First-principles data

Crystal  Symmetry  Case  Theory  Result  expt.
Lu4 Pb1 Rb1 Te4  #194  -  r2SCAN meta-GGA  density 7.91 g/cm3; signed distance to the hull of all other phases (positive above) 48 meV per atom; cohesive energy of the solid 4.25 eV atom⁻¹; N(E<sub>F</sub>) 0.31 per eV per atom  -
Ir6 Tm1 W1  #123  -  r2SCAN meta-GGA  signed distance to the hull of all other phases (positive above) 5 meV per atom; N(E<sub>F</sub>) 0.47 per eV per atom  -
Br2 Cl1 I1 Pb2  #26  -  HSE06 hybrid DFT  computed electronic band gap 3.28 eV  -
Al1 Ru1 Ti2  #123  -  PET-OMAD-S (machine-learned potential)  K<sub>0</sub> 147 GPa  -
Br1 Cl2 Cr1 Cs1  #9  -  r2SCAN+rVV10  volume per atom 27.9 Å^3/atom  -
Fe1 Ni3 O4  #12  -  r2SCAN+U  signed distance to the hull of all other phases (positive above) 44 meV per atom  -
CsCl-type RhAl  -  under 1.5 GPa  DFT (PBEsol)  a 2.965 angstrom; density 8.272 g/cm3; average nearest-neighbor distance 2.568 angstrom; minimum distance from Rh to its nearest neighbors 2.568 angstrom; longest Rh–X distance (X = first-shell neighbor) 2.568 angstrom; relative volume variation -0.682 %  RhAl (B2, Pm-3m) at ambient pressure: a = 2.981 Å; RhAl (Pm-3m) at ambient pressure: density 8.1 g/cm³ (X-ray)
Cs2MnFeCl6  C2/m  -  r2SCAN+rVV10  magnetic moment 0.50 μB/atom  -